crystal; space group; method; volume-normalized absorption cross section of a small nanosphere in water (400–700 nm) [μm²/μm³]; volume-normalized absorption cross section of a small nanosphere in water (700–1350 nm) [μm²/μm³]
Y2GaS; Cmcm; r2SCAN meta-GGA; 27; 8.7
ZrRuSn; P4/nmm; r2SCAN meta-GGA; 9.3; 5.9
Sr3Ag2Au; Cmmm; r2SCAN meta-GGA; 33; 15
Bi2PmLi3; #164; r2SCAN meta-GGA; 11; 2.5
Fe6NiIr; Cmmm; r2SCAN meta-GGA; 14; 4.9
Sc4Mg3S8; #12; r2SCAN meta-GGA; 2.5; 20
Ga2ZnAu2Ca; #164; r2SCAN meta-GGA; 15; 3.4
Ni3ZrSi2; #191; r2SCAN meta-GGA; 15; 5.8